Simulation summary

r²SCAN run on Co7Pd in Fm-3m finished: electrons per atom (filled shells, Pd 4d) = 9.3, band centre from the Fermi level (filled shells, Pd 4d) = -4.25 eV, electrons per atom (filled shells, Co 3d) = 7.7, band centre from the Fermi level (filled shells, Co 3d) = -2.93 eV
r²SCAN run on O6SrTi2Zn in C2/c finished: electrons per atom (filled shells, Zn 3d) = 9.9, band centre from the valence band top (filled shells, Zn 3d) = -4.19 eV, electrons per atom (filled shells, Ti 3d) = 2.0, band centre from the valence band top (filled shells, Ti 3d) = -2.77 eV, electrons per atom (filled shells, O 2p) = 5.0, band centre from the valence band top (filled shells, O 2p) = -2.06 eV
r²SCAN run on TiPtZn2 in F-43m finished: electrons per atom (filled shells, Ti 3d) = 3.2, band centre from the Fermi level (filled shells, Ti 3d) = -1.91 eV, electrons per atom (filled shells, Pt 5d) = 9.1, band centre from the Fermi level (filled shells, Pt 5d) = -3.87 eV, electrons per atom (filled shells, Zn 3d) = 10, band centre from the Fermi level (filled shells, Zn 3d) = -7.52 eV
r²SCAN run on CrNi5Pt2 in Pbam finished: electrons per atom (filled shells, Cr 3d) = 5.0, band centre from the Fermi level (filled shells, Cr 3d) = -2.53 eV, electrons per atom (filled shells, Ni 3d) = 8.8, band centre from the Fermi level (filled shells, Ni 3d) = -2.08 eV, electrons per atom (filled shells, Pt 5d) = 9.0, band centre from the Fermi level (filled shells, Pt 5d) = -4.13 eV
r²SCAN+rVV10 run on C16H38Br2N2O2 in P-1 finished: electrons per atom (filled shells, C 2p) = 3.0, band centre from the valence band top (filled shells, C 2p) = -4.53 eV, electrons per atom (filled shells, H 1s) = 0.7, band centre from the valence band top (filled shells, H 1s) = -4.90 eV, electrons per atom (filled shells, O 2p) = 5.0, band centre from the valence band top (filled shells, O 2p) = -3.29 eV
r²SCAN run on BaGa2Sn2 in I4/mmm finished: electrons per atom (filled shells, Ba 5p) = 6.0, band centre from the Fermi level (filled shells, Ba 5p) = -14.31 eV, electrons per atom (filled shells, Ga 4s) = 1.2, band centre from the Fermi level (filled shells, Ga 4s) = -6.76 eV, electrons per atom (filled shells, Ga 4p) = 2.3, band centre from the Fermi level (filled shells, Ga 4p) = -3.56 eV
r²SCAN run on Ba3HfNb4O15 in P4bm finished: electrons per atom (filled shells, Ba 5p) = 5.9, band centre from the valence band top (filled shells, Ba 5p) = -10.75 eV, electrons per atom (filled shells, Hf 5d) = 1.7, band centre from the valence band top (filled shells, Hf 5d) = -2.96 eV, electrons per atom (filled shells, Nb 4d) = 2.5, band centre from the valence band top (filled shells, Nb 4d) = -3.83 eV
r²SCAN run on CoVZr in Imma finished: electrons per atom (filled shells, Zr 4d) = 3.2, band centre from the Fermi level (filled shells, Zr 4d) = -2.02 eV, electrons per atom (filled shells, V 3d) = 4.0, band centre from the Fermi level (filled shells, V 3d) = -1.67 eV, electrons per atom (filled shells, Co 3d) = 7.8, band centre from the Fermi level (filled shells, Co 3d) = -2.09 eV